First-principles data

According to TASK, Al₂GaNP₂ (P3m1) (under biaxial strain of -0.5% in the (0001) plane) has a theoretical minimum direct band gap of 1.381 eV.
At the GW (G0W0@HSE06) level, FePS (P2₁/c) shows a theoretical minimum direct band gap of 1.436 eV.
At the GFN1-xTB (tight binding) level, Si3Ge5 (R3m) shows a theoretical minimum direct band gap of 0.497 eV.
According to DFT (r2SCAN), CdP₂Si (I4̄2d) (at 0.5 gigapascals) has a theoretical minimum direct band gap of 1.599 eV. Experiment gives CdP2Si (chalcopyrite, I-42d) at ambient pressure a smallest direct gap of 2.65 eV (293 K, thermoreflectance).